[r2SCAN+D3(BJ)] Ca₄AsSbO in I4mm, No. 107, +0.8% isotropic strain within the (100) plane: energy relative to the unstrained cell = 1.159 meV/atom, mean in-plane stress, positive in tension = 0.957 GPa